DFT (PBEsol) gives half-Heusler LaPdBi (temperature: 300) a lattice thermal conductivity in its best direction at 300 K by the Boltzmann equation in PBEsol of 3.52 W/(m K), a mean lattice thermal conductivity with one isotope of each element at 300 K by the Boltzmann equation in PBEsol of 3.56 W/(m K), a share of the heat-carrying phonons' scattering that is by four-phonon collisions at 300 K by the Boltzmann equation in PBEsol of 12.5 %, a free path beyond which half of the heat is carried at 300 K by the Boltzmann equation in PBEsol of 21.7 nm, a lattice thermal conductivity along a at 300 K by the Boltzmann equation in PBEsol of 3.52 W/(m K) and a lattice thermal conductivity along b at 300 K by the Boltzmann equation in PBEsol of 3.52 W/(m K).